First-principles data

| Compound | Space group | Functional | Result |
|---|---|---|---|
| Ca3Mg3Ge2O2 | Fmm2 | PBEsol | volume of the conventional unit cell (Z = 4) 709.7 Å³; volume per atom 17.74 Å³ |
| Ca$_{3}$As$_{2}$P | P-62m, No. 189 | r2SCAN | unit cell volume (12 atoms) 306.5 Å³ |
| Ga$_{2}$Fe$_{3}$Mn$_{3}$ | Pmmm, No. 47 | r2SCAN | conventional cell volume 104.5 Å³; number of formula units Z 1 |
| NiAg$_{2}$O$_{4}$ | Imma, No. 74 | r2SCAN | unit-cell volume (28 atoms) 331.0 Å³ |
| V$_{6}$BaO$_{11}$ | P6$_{3}$/mmc, No. 194 | PBE | volume of the conventional unit cell (36 atoms) 392.0 Å³; volume per atom 10.89 Å³ |
| RuPN | P21/c | PBEsol | unit-cell volume (Z = 4) 136.7 Å³ |
| C$_{12}$H$_{8}$N$_{2}$O$_{4}$S$_{3}$ | P-1, No. 2 | r²SCAN+rVV10 | unit-cell volume 645.0 Å³; number of atoms in the cell 58 |
| Sr2TiPbO6 | Amm2 | SevenNet-l3i5 (machine-learned potential) | conventional cell volume 287.8 Å³; number of formula units Z 2 |
| KSbCl$_{4}$ | C2/m, No. 12 | SevenNet-0+D3(BJ) (machine-learned potential) | cell volume V 352.6 Å³; number of formula units Z 2; volume per atom 29.39 Å³ |
| Mg3ZnIn2 | P4/mmm | MACE-MPA-0 (machine-learned potential) | unit cell volume 130.2 Å³; number of atoms in the cell 6 |
| AuRuSc$_{2}$ | Fm-3m, No. 225 | optB86b-vdW | unit cell volume (16 atoms) 280.8 Å³ |
| Zn$_{3}$HgS$_{2}$Se$_{2}$ | Pmm2, No. 25 | HSE06 | unit cell volume 183.4 Å³; number of formula units Z 1 |
| Cu3Zn2Al | Cmmm | HSE06 | unit-cell volume 156.6 Å³; number of atoms in the cell 12 |
| Ga$_{5}$Co$_{2}$La | Immm, No. 71 | r²SCAN+rVV10 | cell volume V (Z = 2) 265.4 Å³; volume per atom 16.59 Å³ |
| W$_{4}$Se$_{5}$Te$_{3}$ | Cm, No. 8 | optB88-vdW | unit cell volume (24 atoms) 569.7 Å³; volume per atom 23.74 Å³ |
| ScNiRh4In2 | P4/mmm | r2SCAN | unit-cell volume 123.3 Å³; number of atoms in the cell 8 |